IrCdSr3O6 in #167
functional: MACE-MPA-0 (machine-learned potential)
conventional cell volume (hexagonal axes): 978.2 Å³
number of formula units Z: 6
volume per atom: 14.82 Å³